Within r2SCAN+U, orthorhombic MnNiO2F2 [Cmmm, No. 65] is found to have a unit cell volume (Z = 2) of 121.6 Å³.

Within DFT-r2SCAN, Pd2HfSe2 [P-3m1] is found to have a volume of the unit cell of 103.2 Å³ and a number of formula units Z of 1.

rhombohedral Al2Ga5InAs8 [R3m, No. 160] was studied in PET-OMAD-S (machine-learned potential), where its cell volume V (hexagonal axes, 48 atoms) equals 1126 Å³ and its volume per atom equals 23.45 Å³.

Within r2SCAN+U, rhombohedral HfFe3Sr4O12 [R-3, No. 148] is found to have a unit-cell volume (hexagonal axes, 120 atoms) of 1446 Å³.

Within DFT-r2SCAN, cubic IrScLiP [F-43m, No. 216] is found to have a cell volume of 223.4 Å³ and a number of formula units Z of 4.

Within r2SCAN+rVV10, triclinic ZnAu2(CN)8·8H2O [P-1, No. 2] is found to have a unit cell volume (43 atoms) of 508.3 Å³ and a volume per atom of 11.82 Å³.

Within r2SCAN+D3(BJ), trigonal AsSCl [P3m1, No. 156] is found to have a unit cell volume of 66.86 Å³ and a number of atoms in the cell of 3.

tetragonal Zr2O3 [P4_2/nmc, No. 137] was studied in DFT-r2SCAN, where its unit-cell volume equals 112.7 Å³, its number of atoms in the cell equals 10 and its volume per atom equals 11.27 Å³.